First-principles data

| crystal | symmetry | method | bulk modulus [GPa] | expt. |
|---|---|---|---|---|
| roquesite (copper indium sulfide) | - | r²SCAN | 74 | bulk modulus = 71.1 GPa (chalcopyrite) |
| PdWP2 | P6_3/mmc | PET-OMat-S (machine-learned potential) | 166 | - |